Simulation summary

compound  symmetry  system  experimental value  method  computed direct gap Eg,dir [eV]
GaBa2O3Br  P4/nmm  -  -  revPBE0  4.327
Zn2MgS2Te  Imm2  (010)-oriented surface, film 10.2 angstroms in thickness  -  HSE12  2.430
BAl2N3  Cc  -2% biaxial strain in the (100) plane  -  LMBJ  4.898
orthorhombic I  Cmce  -  band gap 1.3 eV  TASK  1.543